- MgIn2S4 (No. 82): r2SCAN unit cell volume (14 atoms) 357.7 Å³
- delafossite CuInO2: PBEsol volume of the unit cell (hexagonal axes, 12 atoms) 163.6 Å³